Simulation summary

Sr₄V₂Fe₇O₁₇ [C2] / PBE+U / unit cell volume: 781.8 Å³ / number of atoms in the cell: 60
WMo₂STe₄Se [Cm] / r²SCAN+rVV10 / unit cell volume: 434.3 Å³ / number of atoms in the cell: 18
PtNi [R3̄m] / GAM / unit cell volume (hexagonal axes): 82.50 Å³ / number of formula units Z: 3
AlGaNAs [P3m1] / PET-OMat-S (machine-learned potential) / unit cell volume (Z = 2): 134.2 Å³ / volume per atom: 16.78 Å³
Ba₂CuO₃ [Immm] / PBEsol / unit cell volume: 198.6 Å³ / number of atoms in the cell: 12
Pb₂InGaS₅ [Cmc2₁] / r²SCAN / unit cell volume: 847.8 Å³ / number of atoms in the cell: 36
HfZrTi₂Pd₄Cu₄Ga₄ [I4̄2m] / PBEsol / unit cell volume: 468.1 Å³ / number of formula units Z: 2
Sc₃LiIn₃Si₂ [P6̄2m] / BEEF-vdW / unit cell volume: 176.7 Å³ / number of atoms in the cell: 9
VWTa₂C₄ [R3̄m] / OFR2 / unit cell volume (hexagonal axes, Z = 3): 249.8 Å³ / volume per atom: 10.41 Å³
Nb2GaC MAX phase [P63/mmc] / PBEsol / unit cell volume (Z = 2): 113.3 Å³
ScNiZn₃Bi₄ [P6₃/mmc] / r²SCAN+rVV10 / unit cell volume (18 atoms): 400.5 Å³
W₂Zr₂S₅Se₃ [P3m1] / GFN1-xTB (tight binding) (remark: doubtful: it relaxed to a cell whose proportions differ from the given one's by over 8%) / unit cell volume: 235.5 Å³ / number of formula units Z: 1